DFT results

AgAsO2 in C2; r²SCAN; energy of the nonpolar reference structure relative to the polar phase 58.9 meV per atom